Simulation summary

Compound  Symmetry  System  Theory  Result
AlTc₃  P6₃/mmc, #194  -  a learned potential, harmonic, on a structure that the potential relaxed and DFT didn't  MLIP ratio of the top to the bottom of the first phonon gap (1 if gapless) 1; EZP (ML potential) 34.1 meV per atom; vibrational contribution to the entropy at T = 298 K (ML potential) 124.0 J/(mol K)
ordered Sn₀.₂Ge₀.₈Te  R3m, #160  -  PET-MAD, harmonic (on a structure that the potential relaxed and DFT didn't)  MLIP ratio of the top to the bottom of the first phonon gap (1 if gapless) 1; EZP (ML potential) 18.4 meV per atom; vibrational contribution to the entropy at T = 298 K (ML potential) 91.4 J/(mol K); lattice specific heat Cv at 298 K (harmonic phonons, ML potential) 48.8 J/(mol K)
MnLiGeF₇  C2, #5  -  a learned potential, harmonic, on a structure that the potential relaxed and DFT didn't  MLIP ratio of the top to the bottom of the first phonon gap (1 if gapless) 1.07; EZP (ML potential) 60.1 meV per atom; vibrational contribution to the entropy at T = 298 K (ML potential) 213 J/(mol K)
Fe₂BiCsO₅  P2/c, #13  -  PET-OMat, harmonic (on a structure that the potential relaxed and DFT didn't)  MLIP ratio of the top to the bottom of the first phonon gap (1 if gapless) 1.09; EZP (ML potential) 50.3 meV per atom; vibrational contribution to the entropy at T = 298 K (ML potential) 241.2 J/(mol K); lattice specific heat Cv at 298 K (harmonic phonons, ML potential) 189.0 J/(mol K)
TaSnCuS₅  P2₁/m, #11  -  PET-MAD, harmonic, on a structure that the potential relaxed and DFT didn't  MLIP ratio of the top to the bottom of the first phonon gap (1 if gapless) 1; EZP (ML potential) 38.6 meV per atom; vibrational contribution to the entropy at T = 298 K (ML potential) 243.2 J/(mol K)
Cs₂SiSb₂  Ibam, #72  -  a learned potential, harmonic, on a structure that the potential relaxed and DFT didn't  MLIP ratio of the top to the bottom of the first phonon gap (1 if gapless) 1.05; EZP (ML potential) 22.2 meV per atom; vibrational contribution to the entropy at T = 298 K (ML potential) 238.0 J/(mol K)
Hf₂SrBaO₆  C2/m, #12  -  a learned potential, harmonic, on a structure that the potential relaxed and DFT didn't  MLIP ratio of the top to the bottom of the first phonon gap (1 if gapless) 1.16; EZP (ML potential) 54.5 meV per atom; vibrational contribution to the entropy at T = 298 K (ML potential) 249 J/(mol K)
Ag₃KS₂  P3̄m1, #164  element: K  a learned potential, harmonic, on a structure that the potential relaxed and DFT didn't  MLIP ratio of the top to the bottom of the first phonon gap (1 if gapless) 1.46; EZP (ML potential) 26.5 meV per atom; vibrational contribution to the entropy at T = 298 K (ML potential) 255.6 J/(mol K); average vibrational frequency of K from a machine-learning potential 76 cm⁻¹; single-axis rms vibrational amplitude of potassium at 298 K with a machine learning interatomic potential 0.206 Å
Cr₂TaH₃  R3̄m, #166  element: H  PET-OMat, harmonic (on a structure that the potential relaxed and DFT didn't)  MLIP ratio of the top to the bottom of the first phonon gap (1 if gapless) 3.72; EZP (ML potential) 136.8 meV per atom; vibrational contribution to the entropy at T = 298 K (ML potential) 103.8 J/(mol K); lattice specific heat Cv at 298 K (harmonic phonons, ML potential) 76.8 J/(mol K); average vibrational frequency of H from a machine-learning potential 1301 cm⁻¹; single-axis rms vibrational amplitude of hydrogen at 298 K with a machine learning interatomic potential 0.131 Å
ordered Ba₀.₄Sr₀.₆O  I4/mmm, #139  -  a learned potential, harmonic, on a structure that the potential relaxed and DFT didn't  MLIP ratio of the top to the bottom of the first phonon gap (1 if gapless) 1; EZP (ML potential) 37.4 meV per atom; vibrational contribution to the entropy at T = 298 K (ML potential) 60.6 J/(mol K)
MgPbSe₂  Pmn2₁, #31  -  PET-MAD, harmonic (on a structure that the potential relaxed and DFT didn't)  MLIP ratio of the top to the bottom of the first phonon gap (1 if gapless) 1; EZP (ML potential) 22.5 meV per atom; vibrational contribution to the entropy at T = 298 K (ML potential) 170.8 J/(mol K); lattice specific heat Cv at 298 K (harmonic phonons, ML potential) 96.4 J/(mol K)
AuKBr₄  P2₁/c, #14  -  a learned potential, harmonic, on a structure that the potential relaxed and DFT didn't  MLIP ratio of the top to the bottom of the first phonon gap (1 if gapless) 1.52; EZP (ML potential) 20.4 meV per atom; vibrational contribution to the entropy at T = 298 K (ML potential) 284.4 J/(mol K)
In5Sb  C2/m  -  a learned potential, harmonic, on a structure that the potential relaxed and DFT didn't  MLIP ratio of the top to the bottom of the first phonon gap (1 if gapless) 1; EZP (ML potential) 13.7 meV per atom; vibrational contribution to the entropy at T = 298 K (ML potential) 324.6 J/(mol K)
CuPdLi₂H₆  Fm3̄m, #225  -  PET-MAD, harmonic (on a structure that the potential relaxed and DFT didn't)  MLIP ratio of the top to the bottom of the first phonon gap (1 if gapless) 1.08; EZP (ML potential) 116.4 meV per atom; vibrational contribution to the entropy at T = 298 K (ML potential) 160 J/(mol K); lattice specific heat Cv at 298 K (harmonic phonons, ML potential) 146 J/(mol K)
Ti₃GdH₈  Pm3̄m, #221  element: H  a learned potential, harmonic, on a structure that the potential relaxed and DFT didn't  MLIP ratio of the top to the bottom of the first phonon gap (1 if gapless) 1.08; EZP (ML potential) 159.5 meV per atom; vibrational contribution to the entropy at T = 298 K (ML potential) 125 J/(mol K); average vibrational frequency of H from a machine-learning potential 1187 cm⁻¹; single-axis rms vibrational amplitude of hydrogen at 298 K with a machine learning interatomic potential 0.131 Å
SnRuZrLi  F4̄3m, #216  -  a learned potential, harmonic, on a structure that the potential relaxed and DFT didn't  MLIP ratio of the top to the bottom of the first phonon gap (1 if gapless) 1.96; EZP (ML potential) 38.2 meV per atom; vibrational contribution to the entropy at T = 298 K (ML potential) 120.4 J/(mol K)
PdRb₂O₂  Immm, #71  -  a learned potential, harmonic, on a structure that the potential relaxed and DFT didn't  MLIP ratio of the top to the bottom of the first phonon gap (1 if gapless) 1.34; EZP (ML potential) 42.7 meV per atom; vibrational contribution to the entropy at T = 298 K (ML potential) 153.5 J/(mol K)
WLiSbO₆  P4₂nm, #102  -  a learned potential, harmonic, on a structure that the potential relaxed and DFT didn't  MLIP ratio of the top to the bottom of the first phonon gap (1 if gapless) 1.02; EZP (ML potential) 75.3 meV per atom; vibrational contribution to the entropy at T = 298 K (ML potential) 153.9 J/(mol K)
BiBa₂F  P4/nmm, #129  -  PET-MAD, harmonic (on a structure that the potential relaxed and DFT didn't)  MLIP ratio of the top to the bottom of the first phonon gap (1 if gapless) 1.34; EZP (ML potential) 20.3 meV per atom; vibrational contribution to the entropy at T = 298 K (ML potential) 184.0 J/(mol K); lattice specific heat Cv at 298 K (harmonic phonons, ML potential) 96.8 J/(mol K)
Na3CuC4  R3m  -  a learned potential, harmonic, on a structure that the potential relaxed and DFT didn't  MLIP ratio of the top to the bottom of the first phonon gap (1 if gapless) 1.04; EZP (ML potential) 67.0 meV per atom; vibrational contribution to the entropy at T = 298 K (ML potential) 227.2 J/(mol K)
TeSeO₄  P2₁, #4  -  a learned potential, harmonic, on a structure that the potential relaxed and DFT didn't  MLIP ratio of the top to the bottom of the first phonon gap (1 if gapless) 1.22; EZP (ML potential) 64.8 meV per atom; vibrational contribution to the entropy at T = 298 K (ML potential) 135.6 J/(mol K)
BiMn₂Sb  P6̄m2, #187  -  a learned potential, harmonic, on a structure that the potential relaxed and DFT didn't  MLIP ratio of the top to the bottom of the first phonon gap (1 if gapless) 1.24; EZP (ML potential) 22.7 meV per atom; vibrational contribution to the entropy at T = 298 K (ML potential) 167.2 J/(mol K)
NpAcO₄  C2/c, #15  -  PET-OMat, harmonic (on a structure that the potential relaxed and DFT didn't)  MLIP ratio of the top to the bottom of the first phonon gap (1 if gapless) 1; EZP (ML potential) 49.2 meV per atom; vibrational contribution to the entropy at T = 298 K (ML potential) 155.4 J/(mol K); lattice specific heat Cv at 298 K (harmonic phonons, ML potential) 127.8 J/(mol K)
BaRbAs  F4̄3m, #216  element: Ba  PET-OMAD, harmonic (on a structure that the potential relaxed and DFT didn't)  MLIP ratio of the top to the bottom of the first phonon gap (1 if gapless) 1.09; EZP (ML potential) 15.0 meV per atom; vibrational contribution to the entropy at T = 298 K (ML potential) 153.3 J/(mol K); lattice specific heat Cv at 298 K (harmonic phonons, ML potential) 73.8 J/(mol K); average vibrational frequency of Ba from a machine-learning potential 60 cm⁻¹; single-axis rms vibrational amplitude of barium at 298 K with a machine learning interatomic potential 0.162 Å
Mn₃Ni₂O₈  C2/m, #12  -  PET-OMat, harmonic (on a structure that the potential relaxed and DFT didn't)  MLIP ratio of the top to the bottom of the first phonon gap (1 if gapless) 1; EZP (ML potential) 73.1 meV per atom; vibrational contribution to the entropy at T = 298 K (ML potential) 203 J/(mol K); lattice specific heat Cv at 298 K (harmonic phonons, ML potential) 238 J/(mol K)
ZnBe₂P₂  P3̄m1, #164  -  a learned potential, harmonic, on a structure that the potential relaxed and DFT didn't  MLIP ratio of the top to the bottom of the first phonon gap (1 if gapless) 1.17; EZP (ML potential) 56.0 meV per atom; vibrational contribution to the entropy at T = 298 K (ML potential) 116.5 J/(mol K)
Mo2Tc3Ag3Zn4  P4/mmm  -  a learned potential, harmonic, on a structure that the potential relaxed and DFT didn't  MLIP ratio of the top to the bottom of the first phonon gap (1 if gapless) 1; EZP (ML potential) 28.0 meV per atom; vibrational contribution to the entropy at T = 298 K (ML potential) 430 J/(mol K)
MoTi₄Sb  P4/mmm, #123  -  PET-OMAD, harmonic (on a structure that the potential relaxed and DFT didn't)  MLIP ratio of the top to the bottom of the first phonon gap (1 if gapless) 1; EZP (ML potential) 32.0 meV per atom; vibrational contribution to the entropy at T = 298 K (ML potential) 196.2 J/(mol K); lattice specific heat Cv at 298 K (harmonic phonons, ML potential) 140.4 J/(mol K)
BaTl₂Te₂  P3̄m1, #164  element: Ba  PET-MAD, harmonic (on a structure that the potential relaxed and DFT didn't)  MLIP ratio of the top to the bottom of the first phonon gap (1 if gapless) 1; EZP (ML potential) 12.3 meV per atom; vibrational contribution to the entropy at T = 298 K (ML potential) 283.5 J/(mol K); lattice specific heat Cv at 298 K (harmonic phonons, ML potential) 123.5 J/(mol K); average vibrational frequency of Ba from a machine-learning potential 80 cm⁻¹; single-axis rms vibrational amplitude of barium at 298 K with a machine learning interatomic potential 0.144 Å
Li2Ag3H  P-3m1  -  PET-OMAD, harmonic (on a structure that the potential relaxed and DFT didn't)  MLIP ratio of the top to the bottom of the first phonon gap (1 if gapless) 1.65; EZP (ML potential) 59.7 meV per atom; vibrational contribution to the entropy at T = 298 K (ML potential) 163.8 J/(mol K); lattice specific heat Cv at 298 K (harmonic phonons, ML potential) 118.8 J/(mol K)
Co₂SrH₆  P3̄1m, #162  -  a learned potential, harmonic, on a structure that the potential relaxed and DFT didn't  MLIP ratio of the top to the bottom of the first phonon gap (1 if gapless) 1.3; EZP (ML potential) 147.2 meV per atom; vibrational contribution to the entropy at T = 298 K (ML potential) 116.1 J/(mol K)
Ni₄YB  P6/mmm, #191  -  PET-MAD, harmonic, on a structure that the potential relaxed and DFT didn't  MLIP ratio of the top to the bottom of the first phonon gap (1 if gapless) 1.4; EZP (ML potential) 45.1 meV per atom; vibrational contribution to the entropy at T = 298 K (ML potential) 159.6 J/(mol K)